First-principles data

When PtHg2 (P4/mmm, no. 123) is calculated with r2SCAN0, the θ_Debye is 185 K. As measured, it has a Debye temperature of 167 K (tetragonal, 199Hg Mössbauer recoil-free fraction).
When Cu3Au-type HfRh3 is calculated with r2SCANh, the θ_Debye is 429 K. Measurements on it find a Debye temperature of 400 K (Cu3Au type, calorimetric, annealed 3 h at 1700 °C, low-temperature specific heat).
When Ti3AlC2 (P63/mmc) is calculated with HSEsol, the θ_Debye is 839 K. Measurements on it find a Debye temperature of 765 K (312 MAX phase, calorimetric).